Calculated properties

Within r2SCAN, trigonal Y<sub>3</sub>Zr<sub>2</sub>N<sub>4</sub> (P-3m1) is found to have an electronic density of states near the Fermi level (within about 0.2 eV) of 0.416 states/eV per atom.
cubic Ta<sub>3</sub>VC<sub>4</sub> (Pm-3m) was studied in LDA, where its electronic density of states near the Fermi level (within about 0.2 eV) equals 0.450 states/eV per atom.
Within LAK, rhombohedral V<sub>3</sub>Nb<sub>2</sub> (R-3m) is found to have an electronic density of states near the Fermi level (within about 0.2 eV) of 1.585 states/eV per atom.
The (001) surface of Sc3MnC3 (Cmcm) (11.7 Å film) was studied in HSE06, where its electronic density of states near the Fermi level (within about 0.2 eV) equals 0.316 states/eV per atom.